Simulation summary

Crystal & Space group & Theory & Result \\
\hline
rhombohedral Cl1 Er1 H1 & R-3m & rVV10 & unit cell volume (hexagonal axes, 18 atoms) 340.4 Å³; volume per atom 18.91 Å³ \\
tetragonal Nb2 Rh3 Ti1 & P4/mmm & SevenNet-l3i5 (machine-learned potential) & unit cell volume (6 atoms) 94.18 Å³ \\
BaMg2PtZn & I4mm & r²SCAN & unit cell volume 242.6 Å³; number of formula units Z 2 \\
RhPt2SnBi2 & P-3m1 & r²SCAN+rVV10 & unit cell volume (Z = 2) 254.6 Å³ \\
Pb4CdSe2Te3 & R3m & LDA & unit cell volume (hexagonal axes) 866.3 Å³; number of atoms in the cell 30 \\
VIrCo & P63/mmc & HSE06 & unit cell volume 72.45 Å³; number of formula units Z 2 \\
monoclinic Ge1 Np1 Se4 Tl2 & P2/m & r²SCAN+rVV10 & unit cell volume (8 atoms) 223.5 Å³ \\
cubic Co1 Ti3 & Pm-3m & MEAM (force field) & unit cell volume 59.52 Å³; number of formula units Z 1 \\